First-principles data

Ba2Cd3O5 in C2/m, no. 12 by r2SCAN meta-GGA → unit-cell volume (Z = 8) 1310 Å³
YCu3Al2 in Cmmm, no. 65 by r2SCAN meta-GGA → unit-cell volume 187.9 Å³, number of formula units Z 2
HfMo2TiO8 in P2/m by DFT (PBEsol) → unit-cell volume 136.0 Å³, number of formula units Z 1
TaC in R3m, no. 160 by r2SCAN meta-GGA → unit-cell volume (hexagonal axes, Z = 33) 918.7 Å³
CuPdSn6 in R-3 by DFT (PBEsol) → unit-cell volume (hexagonal axes, Z = 3) 560.1 Å³, volume per atom 23.34 Å³
SmCa in P4/mmm by DFT (PBEsol) → unit-cell volume 75.39 Å³, number of atoms in the cell 2
Ag3Al2GaO6 in C2/m, no. 12 by vdW-DF2 → unit-cell volume (Z = 2) 304.5 Å³
AlSiCN in P3m1, no. 156 by DFT-LDA → unit-cell volume 40.97 Å³, number of formula units Z 1
ZnSi2O5 in P21, no. 4 by r2SCAN meta-GGA → unit-cell volume 848.6 Å³, number of atoms in the cell 64
Zr3Ti3GaSb2 in P-62m by MACE-MPA-0 (machine-learned potential) → unit-cell volume (Z = 1) 179.4 Å³
K3AsO4 in I-42m, no. 121 by r2SCAN meta-GGA → unit-cell volume (Z = 2) 297.6 Å³
half-Heusler LuNiBi in F-43m, no. 216 by PBE+U → unit-cell volume 258.1 Å³, number of formula units Z 4
Cs2HgSnTe4 in I-42m, no. 121 by r2SCAN+rVV10 → unit-cell volume 620.5 Å³, number of formula units Z 2
YIrMg in Imma, no. 74 by SevenNet-0 (machine-learned potential) → unit-cell volume (12 atoms) 241.8 Å³, volume per atom 20.15 Å³
Zn4CoFe2GaSn4N12 in C2, no. 5 by r2SCAN meta-GGA → unit-cell volume 609.6 Å³, number of atoms in the cell 48
Sc3ZnIn3Si2 in P-62m by AM05 → unit-cell volume 172.4 Å³, number of atoms in the cell 9